Simulation summary

compound	symmetry	functional	result
Ru2MnSn	Fm-3m	DFT-PBEsol	current-weighted electron mean free path at 300 K 3.5 nm; absolute value of the transport spin polarization 0.0 %
Ni5Pt	Cmmm	DFT-PBEsol	current-weighted electron mean free path at 300 K 46 nm; current spin polarization (majority spin positive) 72 %